Simulation summary

| formula | space group | case | functional | remark | result |
|---|---|---|---|---|---|
| TlMnF₄·H₂O | C2/c | - | r²SCAN+U | - | electron effective mass along b 2.5 m_0; conduction-band effective mass 16° off the bc-plane normal 3.8 m_0; electron effective mass at 16° from the c axis 6.9 m_0 |
| Al₄Ga₃MgBa₂ | P4̄m2 | V(Al)× defect (site 3 of 3), supercell size: 30 atoms | DFT-HSE06 | - | density of states N(E) averaged over approximately E_F ± 0.4 eV 0.293 states/eV per atom |
| iron trialuminide | Cmcm | - | DFT-r2SCAN | - | product of resistivity and electron mean free path along the least favourable axis 41.2 ×10⁻¹⁶ Ω m² |
| IrNbTaTi | F4̄3m | -1.5% (001) biaxial strain, out-of-plane dimension fixed | DFT-HSE06 | - | lowest optical phonon frequency at Γ (imaginary shown as negative) 164.2 cm⁻¹ |
| a-AlSiON (27.7 at.% Al, 14.9 at.% Si, 29.9 at.% O and 27.6 at.% N) | - | - | r²SCAN+rVV10 | a learned potential made the glass | Born effective charge averaged over Al atoms 2.77 e; Born effective charge averaged over N atoms -2.30 e; Born effective charge averaged over O atoms -1.99 e; Born effective charge averaged over Si atoms 3.11 e |
| Ir₂ZrCa | P4/mmm | -1.5% (001) biaxial strain | DFT-HSE06 | - | average volume per atom 18.3 Å^3/atom |
| Mo₃V₂Ti₂ | C2/m | - | DFT-r2SCAN | - | main component V_zz of the EFG tensor at Ti -1.06 ×10²¹ V/m²; Ti-site field-gradient asymmetry parameter 0.31; magnitude of e²qQ/h at the Ti site 6.35 MHz; highest ν_NQR(Ti) 1.35 MHz; main component V_zz of the EFG tensor at V -0.96 ×10²¹ V/m²; V-site field-gradient asymmetry parameter 0.99 |
| Ba₄P₃ | Pbam | - | r²SCAN+rVV10 shifted to the HSE06 gap | - | static refractive index n(0) 2.80; high-frequency dielectric constant 7.82; n at 589 nm 3.47; long-wavelength Δn 0.102; Δn at 589 nm 0.231; E_onset (direct absorption, α = 1/μm) 1.82 eV |
| TiMgSb₂F₁₂ | P3 | - | r²SCAN+rVV10 | - | bulk elastic modulus 28 GPa |
| lanthanum orthotantalate | C2/c | temperature: 300 K | DFT-r2SCAN | - | 50% thermal conductivity accumulation frequency at 100 nm grain size 85 cm⁻¹; 90% thermal conductivity accumulation frequency at 100 nm grain size 371 cm⁻¹ |
| GdBiFe2O6 | Pmn21 | - | HSEsol | the magnetic order is undecided | net magnetization 0.00 μ_B/atom |
| Ga₂V₃C | P4₁32 | - | DFT (LDA) | doubtful: it includes the strain energy of another functional's geometry | formation enthalpy -0.44 eV atom⁻¹ |
| AgLaCaSi₃ | Fmmm | - | DFT-r2SCAN | - | magnitude of e²qQ/h at the La site 7.53 MHz; highest ν_NQR(La) 1.59 MHz; main component V_zz of the EFG tensor at Ag 8.59 ×10²¹ V/m²; Ag-site field-gradient asymmetry parameter 0.44 |
| Ga₅Mg₂ | I4/mmm | - | DFT-r2SCAN | - | room-temperature resistivity 17.0 μΩ·cm |
| barium tetragermanate | P321 | - | DFT-r2SCAN | - | highest linear electro-optical (Pockels) coefficient 0.56 pm/V; largest EO figure of merit n³r 3.26 pm/V; maximum electro-optic figure of merit n³r/ε (ε along the field) 0.33 pm/V |
| InIrSc₂ | P4/mmm | - | DFT-r2SCAN | - | shear modulus 54 GPa; Young modulus 137 GPa |